{"formula": "BaPd2In2", "sg": "C2/m", "xc": "r2SCAN", "unit cell volume [Å³]": 252.5, "number of atoms in the cell": 10}
{"formula": "Fe53Rh", "sg": "R32", "xc": "r2SCAN", "volume of the unit cell (hexagonal axes, 162 atoms) [Å³]": 1981, "volume per atom [Å³]": 12.23}